| formula | space group | theory | remark | result |
|---|---|---|---|---|
| AgIn2Sb | P4/mmm | DFT-PBEsol | - | D_calc 7.604 g cm⁻³; ⟨d_NN⟩ 2.914 Å; lattice parameter a 4.121 Å; c 5.905 Å; mean distance d_avg of the 6 nearest atoms from the In site 2.927 Å |
| Al7Ba2Mg | P-4m2 | DFT-r2SCAN | - | elastic constant C11 91.4 GPa; elastic constant C12 26.4 GPa; elastic constant C13 31.1 GPa; elastic constant C33 100 GPa; elastic constant C44 46.5 GPa; elastic constant C66 38.4 GPa |
| CHf4N3 | R-3m | r2SCAN+rVV10 | - | bulk modulus K 276 GPa |
| CoNi7 | P-6m2 | r2SCAN with spin–orbit coupling | - | spin contribution to the magnetization 0.98 T |
| HfP2Se6 | R3 | r2SCAN and r2SCAN+rVV10 | signs depend on the cell's orientation | ionic Pockels coefficient r22 -1.69 pm/V; ionic Pockels coefficient r33 -0.16 pm/V; ionic Pockels coefficient r41 0.31 pm/V; ionic Pockels coefficient r11 -0.06 pm/V; ionic Pockels coefficient r51 0.01 pm/V; ionic Pockels coefficient r13 0.01 pm/V |
| AlPt2Rh | Fmmm | DFT-r2SCAN | - | reflectivity at 450 nm 64 %; reflectivity at 550 nm 61 %; reflectivity at 633 nm 58 %; reflectivity at 650 nm 58 % |
| CaRhSi | P21/c | DFT-r2SCAN | - | real part of the dielectric function at 633 nm -0.68; ε″(633 nm) 16 |
| La4MnOSe6 | P63mc | r2SCAN and HSE06 | - | maximum longitudinal piezoelectric modulus e 0.58 C m⁻²; largest longitudinal piezoelectric modulus d 7.8 pC/N; maximum shear piezoelectric charge constant 17.4 pC/N; magnitude of the hydrostatic piezoelectric strain constant 3.4 pC/N; piezoelectric voltage constant g_33 maximized over crystal orientation 37.5 mV m/N; highest thickness coupling coefficient k_t² 1.5 % |